First-principles data

In₂PbFeCl₆ in R3̄ by PBEsol+SOC (remark: another spin order may be lower) → total spin moment per formula unit 4.00 μB
Ba3GaN3 in P63/m by r2SCAN → total magnetic moment per formula unit 0.00 μB
Ba₇P₃N in Cmcm by r2SCAN+rVV10 → total spin moment per formula unit 1.99 μB
LiTbS₂ in R3̄m by r2SCAN (remark: 4f moments left out) → total magnetic moment 0.00 μB per formula unit